Computed values

[PBEsol + SOC] WAl12 (Im-3): energy below which phonons contribute half of the electrical resistivity at 77 K = 19 meV